Calculated properties

crystal; symmetry; functional; density of states at the Fermi energy [per eV per atom]
Sr2Cu3Ga4Ge; P-4m2, tetragonal; DFT-r2SCAN; 0.38
LaNiGe3; Cmmm, orthorhombic; DFT-r2SCAN; 0.29
YPd3Zn2; P63/mmc, hexagonal; DFT-r2SCAN; 0.45
Sr2IrCuGa4; Amm2, orthorhombic; DFT-r2SCAN; 0.45